Simulation summary

Compound, Symmetry, Method, Remark, Enthalpy of formation [eV/atom]
Ti3ZnN2, "P63/mmc, hexagonal", LDA, -, -1.58
Au2In7Sn, "P1, triclinic", r²SCAN+SOC, doubtful: it includes the strain energy of another functional's geometry, -0.16
RbCrP2S7, "C2, monoclinic", r²SCAN, -, -0.73
CsLiZrCl6, "P-31c, trigonal", r²SCAN+rVV10, -, -2.24
KGaS2, "I4/mcm, tetragonal", HSE06, -, -1.13
W2S3Se, "R3m, rhombohedral", r²SCAN, doubtful: it includes the strain energy of another functional's geometry, -0.84
Nb2VO6, "P42/mnm, tetragonal", r²SCAN+U, -, -2.87
In4AlP3N2, "Cm, monoclinic", r²SCAN, -, -0.29